NaInSn2 (P212121) was studied in r²SCAN, where its total magnetic moment equals 0.00 μB per formula unit.
Ca2MnTiO6 (P21/c) was studied in r2SCAN+U, where its magnetic moment equals 0.00 μB per formula unit.
Mn4Ni5 (I4/mmm) was studied in r²SCAN (remark: not the ground state), where its total magnetic moment equals 18.14 μB/formula unit.
Within r2SCAN+U, MnSnO4 (I41md) is found to have a magnetic moment of 0.00 μB/formula unit.
TiV2S3 (P63/mmc) was studied in GGA-PBE, where its net magnetic moment equals 0.00 μB per formula unit.
nickel chromite (Ima2) was studied in r2SCAN+U, where its magnetic moment equals 0.00 μB/formula unit.
Within GGA-PBEsol, CaIn9 (P63mc) is found to have a total magnetic moment per formula unit of 0.00 Bohr magnetons.
Within r²SCAN, LiCaPuF8 (C2) is found to have a magnetic moment per formula unit of 3.00 μB.
Within MGGAC, WV3S2Se6 (P3m1) (remark: another spin order may be lower) is found to have a magnetic moment of 3.00 μB/formula unit.
Na6MnBr6Cl2 (Fm-3m) was studied in r2SCAN+U+rVV10, where its magnetic moment per formula unit equals 0.00 μB.
Within SCAN, MoRu2IrO8 (Pmmm) (remark: doubtful; another spin order may be lower) is found to have a total spin moment per formula unit of 1.71 μB.
Within r2SCAN+rVV10, Ni3Fe (P4/nmm) (remark: another spin order may be lower) is found to have a magnetic moment of 4.90 μB/formula unit.
Within r²SCAN, ScHf2N (P63/mmc) is found to have a total magnetic moment of 0.00 μB/formula unit.
chromium uranate (Pbcn) was studied in r2SCAN+U, where its total magnetic moment equals 4.00 μB/formula unit.
Within r2SCAN0, cesium metaphosphate (I-4) is found to have a net moment of 0.00 μB/formula unit.
NaTaWN4 (C2221) was studied in r²SCAN, where its net moment per formula unit equals 0.00 μB.
Within r²SCAN, MoRh5 (P-62m) is found to have a total magnetic moment per formula unit of 0.00 μB.
magnesium oxalate (P21/c) was studied in r²SCAN, where its net magnetic moment equals 0.00 μB/formula unit.
YCoF6 (C2) was studied in r2SCAN+U, where its total magnetic moment equals 0.00 μB/formula unit.
Within r²SCAN, Ho3TaO7 (P1) (remark: 4f moments left out) is found to have a total magnetic moment per formula unit of 0.00 Bohr magnetons.
Within r²SCAN, dititanium carbide (P-3m1) is found to have a total spin moment per formula unit of 0.00 μB.
SrYCuAs2 (R3m) was studied in r²SCAN, where its total magnetic moment per formula unit equals 0.00 Bohr magnetons.
CoFe (P-6m2) was studied in GGA-PBE (remark: another spin order may be lower), where its total magnetic moment equals 4.11 μB per formula unit.
Within r2SCAN+rVV10, BaAlGe (P-6m2) is found to have a total magnetic moment of 0.00 μB per formula unit.
Mn2Co3NiGe2 (I-42d) was studied in GGA-PBE, where its total magnetic moment per formula unit equals 10.42 μB.
Within r²SCAN, TaH (P3121) is found to have a total magnetic moment per formula unit of 0.00 μB.
Within r²SCAN, Ca2FeB2O6 (P21/c) is found to have a net moment per formula unit of 0.00 μB.
Within r2SCAN+rVV10, Cs3W2Br9 (R3m) is found to have a total magnetic moment per formula unit of 6.00 μB.
HfMnAu4 (P4/mmm) was studied in MS-B86bl, where its magnetic moment equals 4.14 μB per formula unit.
Within r2SCAN+U, FeInGe2O7 (C2) is found to have a total spin moment of 0.00 μB/formula unit.
W6Co6C (Fd-3m) was studied in r²SCAN, where its magnetic moment per formula unit equals 9.57 μB.
ferrous oxide (P42/mmc) was studied in r²SCAN, where its magnetic moment equals 0.00 μB/formula unit.